{"compound": "rhombohedral In2Al2As3Sb", "space_group": "R3m, rhombohedral", "method": "DFT-PBEsol", "unit cell volume (hexagonal axes) [Å³]": 645.2, "number of formula units Z": 3}
{"compound": "orthorhombic VSe (vanadium monoselenide)", "space_group": "Cmcm, orthorhombic", "method": "PBE+D3(BJ)-ATM", "cell volume [Å³]": 136.0, "number of atoms in the cell": 8}
{"compound": "V6CrMo4In", "space_group": "Imm2", "method": "DFT-PBEsol", "conventional cell volume [Å³]": 337.5, "number of formula units Z": 2}
{"compound": "orthorhombic SnHg3Se2Te2", "space_group": "Cmm2, orthorhombic", "method": "PET-MAD-S 1.6+D3(BJ) (machine-learned potential)", "unit-cell volume (16 atoms) [Å³]": 496.2, "volume per atom [Å³]": 31.01}